DFT results

| Crystal | Symmetry | Functional | Result |
|---|---|---|---|
| Ca3PuBr8 | #166 | r2SCAN+rVV10 | in-plane (ab) electron effective mass 0.68 m₀; effective mass of electrons along the crystallographic c axis 1.1 m₀ |
| CuGaZrS3 | #63 | DFT-r2SCAN | conduction-band effective mass along a 0.29 m₀; effective mass of electrons along the crystallographic c axis 6.3 m₀; electron mass parallel to the b-axis 6.8 m₀ |
| Ba2MnTaO6 | #62 | r2SCAN+U | electron mass parallel to the b-axis 0.36 m₀; conduction-band effective mass along a 6.9 m₀; effective mass of electrons along the crystallographic c axis 7.5 m₀ |
| C13H20Cl2N2Ru | #9 | r2SCAN+rVV10 | effective mass of electrons along the crystallographic c axis 2.6 m₀; electron mass parallel to the b-axis 6.8 m₀ |